DFT results

Ta8Nb3W2 (P-1, triclinic) | DFT-r2SCAN | mean Ta Bader volume 17.4 Å³ | mean Nb Bader volume 17.0 Å³ | mean W Bader volume 19.7 Å³
Ag3Pd (Pm-3m, cubic) | DFT-PBEsol | wavenumber of the lowest-lying optical phonon at the Brillouin zone centre (negative if imaginary) 124.3 1/cm
MnTiCl6 (R-3), +1.12% shear strain between [11-20] and [0001] | DD-RSH-CAM | calculated E_gap 3.75 eV
Ba3In2As4 (Pnnm) | r2SCAN+rVV10 | modulus of rigidity 23.5 GPa | E 58.9 GPa | negative ratio of transverse to axial strain 0.25 | volumetric mass density 5.39 g/cm3 | inverse volume compressibility 36.9 GPa | elastic anisotropy index Aᵁ 1.1
YCuSi (P6_3/mmc, hexagonal) | DFT-r2SCAN | elastic modulus c11 218 GPa | elastic modulus c12 53.7 GPa | elastic modulus c13 71.7 GPa | elastic modulus c33 115 GPa | elastic modulus c44 62.4 GPa
iron orthogermanate (Fe2GeO4) (Fd-3m, cubic), temperature: 300, grain: 1 | DFT-HSE06 (remark: without scattering by spins, k-mesh untested) | lattice thermal conductivity (LTC) along the highest-LTC direction, HSE06-BTE, 300 K 11.88 W m⁻¹ K⁻¹ | Tr(κL)/3 of the isotope-pure crystal at room temperature from the phonon Boltzmann equation with HSE06 11.59 W m⁻¹ K⁻¹ | HSE06 lattice thermal conductivity in the a direction at room temperature from the phonon BTE 11.88 W m⁻¹ K⁻¹ | κL along b at room temperature (BTE, HSE06) 11.88 W m⁻¹ K⁻¹ | lattice thermal cond. κ_latt ∥ c (T = 300 K, HSE06, Boltzmann eq.) 10.76 W m⁻¹ K⁻¹
Mg8B5N10I (Imma), B vacancy, site 8h at 0 0.11 0.1 | r2SCAN with HSE06 band edges | charge-state transition level (0/-1) referenced to the VBM 3.14 eV | charge-state transition level (0/-1) under the CBM 0.79 eV
ScMgIn6 (P4/mmm) | DFT-r2SCAN | imaginary dielectric function ε2 (interband only) at 3 eV 14 | imaginary dielectric function ε2 (interband only) at 5 eV 2.5
ZrRuZn2 (P4/mmm, tetragonal), in the unit cell of ZrRuAu2 | vdW-DF-cx | electronic DOS in a window of about ±0.2 eV centered on the Fermi energy 0.698 states/eV per atom
PrPdSb2 (P4/nmm) | r2SCAN+rVV10 | plasma frequency ωp 3.87 eV | rms electron group velocity at EF 4.73 ×10⁵ m/s | ρλ 17.9 ×10⁻¹⁶ Ω m² | minimum plasma frequency 2.34 eV | ωp,max 4.44 eV | ρλ product along the best axis 13.9 ×10⁻¹⁶ Ω m²
SrRuFeGe2 (F222, orthorhombic) | DFT-PBEsol | electronic DOS in a window of about ±0.4 eV centered on the Fermi energy 0.750 states/eV per atom | near-EF spin polarization -45.40 % | largest atomic spin magnetic moment 1.684 Bohr magnetons
Cu8AlSi2 (Immm) | DFT-r2SCAN | compression modulus 147 GPa
MgNiRhGa (F-43m, cubic) | DFT-r2SCAN | real part of the dielectric constant at a wavelength of 633 nm -2.1 | imaginary part of the relative permittivity at 633 nm 16
Cs2Ag2ZrTe4 (C222, orthorhombic) | r2SCAN+rVV10 | Te 5s PDOS per atom integrated over occupied states 1.8 | barycentre of the filled part of the Te 5s band referenced to the valence band edge Ev -10.63 eV | Te 5p PDOS per atom integrated over occupied states 4.8 | barycentre of the filled part of the Te 5p band referenced to the valence band edge Ev -1.93 eV
LiCdCl3 (P2_1/m, monoclinic) | the RPA on the volume (on r2SCAN's orbitals) | V0 (RPA) 23.07 Å³/atom
magnesium metatitanate (MgTiO3) (Cmcm, orthorhombic) | DFT-r2SCAN | wavenumber of the lowest-lying optical phonon at the Brillouin zone centre (negative if imaginary) -87.76 1/cm
face-centered cubic Pd(111) deposited on monoclinic PrNbO4(010) | r2SCAN+rVV10 | closest atomic contact across the interface 2.13 angstrom | interfacial dipole 1.03 eV
YRh2NiB (P4/mmm), +1% uniaxial strain along [100] | DFT-r2SCAN | wavenumber of the lowest-lying optical phonon at the Brillouin zone centre (negative if imaginary) 80.52 1/cm
Cs3PbHg2Cl9 (P-3m1) | r2SCAN+rVV10 | asymmetry parameter η of the Pb EFG tensor 0.00
RbNaSO4 (P31c, trigonal) | DFT-r2SCAN | E_hull 24 meV/atom | cohesive energy 4.29 eV atom⁻¹ | volumetric mass density 2.84 g/cm3
monocalcium aluminate-II | HSEsol | magnetization M 0.00 Bohr magnetons per atom
MnZnGe (P4/nmm), (001) surface | RPBE | H adsorption energy (RPBE) 0.07 eV | N adsorption energy (RPBE) 1.37 eV | ΔE_H* − ΔE_N* (RPBE) -1.30 eV
NbCo5 (Cmmm) | DFT (LDA) | electronic DOS in a window of about ±0.4 eV centered on the Fermi energy 1.239 states/eV per atom | near-EF spin polarization -29.35 % | largest atomic spin magnetic moment 1.215 Bohr magnetons
La2AuGe3 (C2/m, monoclinic) | DFT-r2SCAN | free-carrier plasma energy without interband screening 2.62 eV | unscreened plasma energy (minimum over polarisation directions) 2.40 eV | lowest-energy plasmon 13.18 eV | solar absorptance at zero transmittance 50 % | VLT (10 nm film) 26 % | bandwidth of hyperbolic dispersion 0.00 eV
V2CAs (P63/mmc), neutral As vacancy, As-rich | DFT-r2SCAN | energy of formation 1.48 eV
CaAs4 (P41212) | r2SCAN+rVV10 | n-type DOS effective mass 1.9 m₀ | CB effective density of states at room temperature 6.4e+19 cm⁻³ | spacing of the two lowest CBs 0.16 eV | effective hole mass 2.2 m₀ | hole DOS mass mdh 4.1 m₀ | effective DOS Nv (T = 300 K) 2.1e+20 cm⁻³
chalcopyrite ZnSiP2 (I-42d), P vacancy | r2SCAN with HSE06 band edges | emission linewidth at room temperature for electron capture by the +1 charge state 0.28 eV
SrMnAl3 (Pm-3m, cubic) | DFT-r2SCAN | average Bader charge of Sr 1.30 e | average Bader charge of Mn -3.53 e | average Bader charge of Al 0.74 e
Lu2Au (Pnma, orthorhombic) | DFT-r2SCAN | elastic modulus c44 43.7 GPa | elastic modulus c55 20.2 GPa | elastic modulus c66 44.4 GPa
K2NaFeO3 (Cmme) | r2SCAN+U | effective mass of electrons 0.62 m₀
Cu3In2GaSe6 (C2), F on Se's site, site 4c at 0.23 0.38 0.49 | r2SCAN with HSE06 band edges (remark: further charges may be stable) | charge-state transition level (+1/-1) referenced to the VBM 0.88 eV | charge-state transition level (+1/-1) under the CBM 0.07 eV
beta-barium hydroxide | the Bethe-Salpeter equation for an X-ray absorption spectrum (on r2SCAN's bands) (remark: at one of O's 4 sites) | X-ray absorption cross section at the first maximum of the oxygen K edge from the Bethe–Salpeter equation 2.26 Mb